Computed values

revPBE+D3 gives cubic cobalt diselenide (space group #205) a volume of the unit cell of 189.1 Å³, a number of formula units Z of 4 and a volume per atom of 15.76 Å³.
r2SCAN predicts that bismuth orthoniobate (BiNbO4) (space group #63) has a volume of the unit cell (Z = 4) of 322.3 Å³.
r2SCAN predicts that ScTi2CuB4 (space group #25) has a volume of the unit cell of 84.24 Å³ and a number of atoms in the cell of 8.
MACE-MPA-0 (machine-learned potential) predicts that potassium niobium oxide (KNbO3) (space group #99) has a volume of the unit cell (Z = 1) of 68.71 Å³.
PET-OMat-S (machine-learned potential) gives SrCa3Mg6Ga2 (space group #160) a volume of the unit cell (hexagonal axes) of 964.7 Å³ and a number of formula units Z of 3.
HSE06 predicts that Ag2CdSiO4 (space group #82) has a volume of the unit cell (Z = 2) of 216.6 Å³.
PET-MAD-S 1.6 (machine-learned potential) predicts that Al (space group Fm-3m) has a volume of the unit cell (4 atoms) of 63.72 Å³.
HSE06+D3(BJ) predicts that Ti2Mo2S5Se3 (space group #156) has a volume of the unit cell of 218.1 Å³, a number of atoms in the cell of 12 and a volume per atom of 18.17 Å³.
PBE predicts that caesium sulphate (Cs2SO4) (space group #12) has a volume of the unit cell (Z = 4) of 723.8 Å³.
PBE predicts that Ga2AlAs3 (space group #119) has a volume of the unit cell (12 atoms) of 284.2 Å³.
r2SCAN+rVV10 predicts that LiMgPtCd (space group F-43m) has a volume of the unit cell (16 atoms) of 263.0 Å³ and a volume per atom of 16.44 Å³.
r2SCAN gives Hf5BSb3 (space group #193) a volume of the unit cell (Z = 2) of 348.5 Å³.
PBEsol predicts that Ga3AlN4 (space group #8) has a volume of the unit cell of 356.3 Å³ and a number of formula units Z of 4.
r2SCAN gives CsTaB2O6 (space group #38) a volume of the unit cell (Z = 2) of 292.4 Å³.
WC gives Sc3Sb2Se (space group P-3m1) a volume of the unit cell (Z = 1) of 138.8 Å³.
GFN1-xTB (tight binding) predicts that Zr2S (space group #164) has a volume of the unit cell of 74.79 Å³, a number of atoms in the cell of 3 and a volume per atom of 24.93 Å³.